CaAs2O6 (space group No. 70) (non-spin-polarized) was studied in r2SCAN+rVV10, where its theoretical density equals 4.68 g/cm3 and its cohesive energy Ec equals 4.77 eV per atom.

Within r²SCAN, Co4Fe9Si3 (space group No. 225) is found to have a theoretical density of 7.69 g/cm3, an energy above the lowest-energy combination of other phases of 26 meV per atom, a cohesive energy Ec of 4.94 eV per atom and a DOS at the Fermi level of 0.70 per eV per atom.

Pt2BaK2 (space group No. 72) was studied in GGA-PBE, where its theoretical density equals 5.08 g/cm3, its energy above the lowest-energy combination of other phases equals 302 meV per atom and its cohesive energy Ec equals 3.10 eV per atom.

VBa2O4 (space group No. 139) was studied in r2SCAN+U+rVV10, where its theoretical density equals 6.17 g/cm3 and its energy above the lowest-energy combination of other phases equals -4 meV per atom.

Within r2SCAN+D4, C2H2N3Cl (space group No. 4) is found to have a theoretical density of 1.63 g/cm3 and an energy above the lowest-energy combination of other phases of 465 meV per atom.

Sc2OsTl (space group P4/mmm) was studied in r²SCAN, where its theoretical density equals 10.19 g/cm3, its cohesive energy Ec equals 5.06 eV per atom and its DOS at the Fermi level equals 0.31 per eV per atom.

La2SbI2 (space group No. 164) was studied in r2SCAN+D4, where its theoretical density equals 5.43 g/cm3, its energy above the lowest-energy combination of other phases equals -36 meV per atom and its DOS at the Fermi level equals 0.37 per eV per atom.

Within r2SCAN+rVV10, TeBr2Cl2 (space group I-42m) is found to have a theoretical density of 3.63 g/cm3, an energy above the lowest-energy combination of other phases of 7 meV per atom and a cohesive energy Ec of 2.21 eV per atom.

Within GGA-PBE, Ba3Gd2Sc2O9 (space group R32) is found to have a theoretical density of 6.18 g/cm3, an energy above the lowest-energy combination of other phases of -4 meV per atom and a cohesive energy Ec of 6.26 eV per atom.

Within r2SCAN+rVV10, PtLu5Te4 (space group No. 166) is found to have a theoretical density of 9.89 g/cm3, an energy above the lowest-energy combination of other phases of 93 meV per atom, a cohesive energy Ec of 5.23 eV per atom and a DOS at the Fermi level of 0.42 per eV per atom.

Within HSE06, LiTmO2 (space group I41/amd) is found to have a theoretical density of 7.16 g/cm3 and an energy above the lowest-energy combination of other phases of 14 meV per atom.

TlRbTeO3 (space group No. 14) was studied in r2SCAN+rVV10, where its theoretical density equals 6.22 g/cm3 and its cohesive energy Ec equals 3.69 eV per atom.

Within r²SCAN, RhNi3Th4 (space group No. 11) is found to have a theoretical density of 11.48 g/cm3, an energy above the lowest-energy combination of other phases of 16 meV per atom, a cohesive energy Ec of 5.92 eV per atom and a DOS at the Fermi level of 0.82 per eV per atom.

Ga5CuNa4O10 (space group No. 12) (non-spin-polarized) was studied in r²SCAN, where its theoretical density equals 5.44 g/cm3 and its cohesive energy Ec equals 4.42 eV per atom.

MgBa2P2 (space group No. 72) was studied in r2SCAN+rVV10, where its theoretical density equals 4.04 g/cm3, its energy above the lowest-energy combination of other phases equals -18 meV per atom and its cohesive energy Ec equals 3.89 eV per atom.

Within r2SCAN+U, TaCrF8 (space group No. 15) is found to have a theoretical density of 3.68 g/cm3 and an energy above the lowest-energy combination of other phases of 78 meV per atom.